the Nb3W(113) surface in Cmme, orthorhombic was studied in r²SCAN, where its work function equals 4.50 eV.

SrAg3Ge2 in C2/m, monoclinic was studied in r²SCAN, where its width of hyperbolic range equals 0.00 eV and its mean interband ε2 from 800 to 2500 nm equals 26.

Within GGA-PBEsol, Ba2AuSe2Br in R-3m, rhombohedral (remark: without LO-TO splitting) is found to have a top optical phonon of 245 cm⁻¹.

Within r²SCAN, Ba2Zn3In in Fmmm is found to have a plasma frequency of 3.25 eV, a rms Fermi velocity of 3.73 ×10⁵ m/s, a resistivity times mean free path of 21.0 ×10⁻¹⁶ Ω m², a lowest plasma frequency of 2.65 eV, a highest plasma frequency of 3.53 eV and a resistivity times mean free path along best axis of 18.4 ×10⁻¹⁶ Ω m².